When Ba on Hf's site next to Ba on Hf's site in monoclinic HfO2 in P21/c is calculated with hybrid DFT (HSE06) (remark: the host may rearrange around Ba_Hf(0)), the E_b (> 0 is attractive) for neutral pair from neutral constituents is 1.97 eV.

We ran hybrid DFT (HSE06) on a pair made of a Ga dopant on a Zr site and a Sr dopant on a Zr site in m-zirconium(IV) oxide and found that its E_b (> 0 is attractive) for Ga_Zr^{-} + Sr_Zr^{2-} -> (Ga_Zr–Sr_Zr)^{3-} is 0.13 eV.

We ran PBE0 on a pair made of a Hf dopant on a Ga site and a S dopant on an O site in beta-gallium sesquioxide in C2/m, no. 12 (remark: Hf_Ga–S_O(+5) may not be converged; the host may rearrange around Hf_Ga–S_O(+5); S_O(+4) may not be converged; the host may rearrange around S_O(+4)) and found that its E_b (> 0 is attractive) for Hf_Ga^{+} + S_O^{4+} -> (Hf_Ga–S_O)^{5+} is -1.64 eV.